Computed values

formula & symmetry & method & result \\
\hline
tetragonal Sc$_{10}$Sn$_{4}$N$_{3}$ & I4/mmm, No. 139 & r2SCAN & ε″ (interband, 0.5 eV) 28; ε″ (interband, 0.75 eV) 15; ε″ (interband, 1 eV) 20; ε″ (interband, 1.25 eV) 24; ε″ (interband, 1.5 eV) 18; ε″ (interband, 2 eV) 13 \\
tetragonal Zr$_{2}$AgH$_{3}$(1 0 3) surface & P4/nmm, No. 129 & r2SCAN & surface energy per unit area 1.40 J m-2 \\
hexagonal Nb$_{4}$AuC$_{3}$ & P6$_{3}$/mmc, No. 194 & r2SCAN & N(E$_{F}$) including spin-orbit coupling 0.49 per eV per atom \\
C3H9Cl3GaOP & Cc & r2SCAN+rVV10 & heat of formation -0.70 eV atom⁻¹ \\